* CrNa3O4 (P21): r2SCAN+U conduction-band effective mass along b 9.3 m0, electron m* at 20° relative to [10−1] 30 m0, conduction-band effective mass 20° off the bc-plane normal 41 m0
* ZnRb2Sb2Te5 (Pnnm): HSEsol theoretical bandgap energy 1.03 eV
* VMoSi2 (Pmm2): MS1 density of states within about 0.2 eV of the Fermi energy 0.578 states/eV per atom, mean Fermi speed 4.136 10⁵ m/s
* GaZn2Ca2 (C2/c): r²SCAN energy width ΔE of the hyperbolic window 0.00 eV, interband ε_2 averaged over 800–2500 nm 46
* BaInAlF6 (P3m1): r2SCAN shifted to the HSE06 gap n(E ⊥ c) at 589 nm 1.74, refractive index at 589 nm for light polarized along c 1.71
* Cd2Pb2S3Te (Cm), +0.8% [010] uniaxial strain: PET-MAD-S 1.6 (machine-learned potential) minimum optical phonon frequency ω_min at the Γ point (imaginary modes negative) 31.93 cm⁻¹
* Be2Br3Cl (Cm): r2SCAN+rVV10 E_above_hull 7 meV atom⁻¹, atomisation energy per atom 3.53 eV per atom, theoretical density 3.21 g/cc
* La3Rh3Ga (Cmcm): r²SCAN color coordinate L* 77, a* 0.00, b* 1, C* (CIELAB color) 1
* RhVMg (I4/mmm): r²SCAN unscreened free-electron (Drude) plasma energy 2.97 eV, lowest principal unscreened plasma frequency 1.67 eV, lowest plasmon energy 10.91 eV, plasmonic figure of merit −ε′/ε″ at 633 nm 0.08, opaque-surface solar absorptance α_sol 38 %, fraction of daylight transmitted by a 10-nm-thick film 15 %
* rhombohedral Al4C3: HSE06 theoretical bandgap energy 2.16 eV [expt.: band gap = 3.0 eV (approximate value)]
* NiSrPN (P4/nmm): r²SCAN Sr-4d N(E_F) per eV per Sr atom 0.13, Ni-3d N(E_F) per eV per Ni atom 0.70, P-3p N(E_F) per eV per P atom 0.32, N-2p N(E_F) per eV per N atom 0.26
* PtTiSTe3 (Pm): HSE12s density of states within about 0.2 eV of the Fermi energy 0.085 states/eV per atom
* Nb2CoAl4 (Cm): HSE06 theoretical bandgap energy 0.00 eV
* CrGaTl2O6 (C2/m): r²SCAN V_zz(Tl) -24.9 ×10²¹ V/m², thallium electric field gradient (EFG) asymmetry parameter 0.26, V_zz(Ga) 4.78 ×10²¹ V/m², gallium electric field gradient (EFG) asymmetry parameter 0.03, Ga quadrupolar coupling magnitude 19.7 MHz, highest NQR transition frequency for Ga 9.87 MHz
* RbDyO2(10-14)/cubic ZnS(110) junction: r2SCAN+rVV10 interfacial work of separation 0.684 J m-2, smallest cross-interface atomic separation 1.95 Å, interface dipole barrier -2.62 eV
* an amorphous solid of 80.0% TeO2, 20.0% Li2O by moles: r2SCAN+rVV10 (remark: a learned potential made the glass) Cahill-Pohl minimum thermal conductivity at 300 K 0.57 W m-1 K-1, high-temperature k_min from the Cahill model 0.59 W m-1 K-1, P-wave velocity V_P 3.10 km/s, shear wave velocity 1.69 km/s
* amorphous Al-Hf-Si-O (cation ratio Al:Hf:Si = 68:19:13): r²SCAN (remark: a learned potential made the glass) static relative permittivity 9.362
* NaBC6H3F5(100) surface (P21), HF-terminated, with F beneath: r2SCAN+rVV10 surface energy γ 0.20 J m-2
* Zn2TeSe (R3m), electrons: r2SCAN + spin-orbit coupling Seebeck coefficient at 600 K and a carrier concentration of 1e+18 cm⁻³ -330 uV/K, Seebeck coefficient at 600 K and a carrier concentration of 1e+19 cm⁻³ -152 uV/K, Seebeck coefficient at 600 K and a carrier concentration of 1e+20 cm⁻³ -50 uV/K
* TiO2-terminated SrTiO3(001) with a Pt(001) overlayer: r2SCAN+rVV10 with HSE06 band edges n-type barrier height 0.91 eV
* P42/mnm SnO2(100) on Fm-3m CaO(100): r2SCAN+rVV10 interfacial work of separation 0.524 J m-2, smallest cross-interface atomic separation 2.60 Å, interface dipole barrier 1.56 eV
* IrNO2F6 (Cmmm): r2SCAN+D3(BJ) maximum local spin moment 1.318 μB
* VO5As (Cc): r²SCAN stiffness coefficient c11 194 GPa, stiffness coefficient c12 49.2 GPa, stiffness coefficient c13 49.1 GPa, stiffness coefficient c22 67.6 GPa, stiffness coefficient c23 17.7 GPa, stiffness coefficient c33 85.5 GPa
* Sn4Pt2La3 (C2/m): r²SCAN electron occupation of the 5d subshell per lanthanum atom 2.0, centre of gravity of the occupied La 5d states with respect to the Fermi energy -2.14 eV, electron occupation of the 4f subshell per lanthanum atom 0.2, centre of gravity of the occupied La 4f states with respect to the Fermi energy -1.49 eV, electron occupation of the 5d subshell per platinum atom 9.0, centre of gravity of the occupied Pt 5d states with respect to the Fermi energy -3.12 eV